DFT results

| Compound | Symmetry | Theory | Remark | Result |
|---|---|---|---|---|
| La4In2O | I4/mmm | LDA | doubtful: it includes the strain energy of another functional's geometry | E_form -1.2 eV atom⁻¹ |
| C14H20Cl2N2Na2O7S2 | C2 | r2SCAN+rVV10 and r2SCAN | - | elastic constant C11 33.4 GPa; elastic constant C12 10.1 GPa; elastic constant C13 11.9 GPa; elastic constant C22 30.6 GPa; elastic constant C23 12.8 GPa; elastic constant C33 24.0 GPa |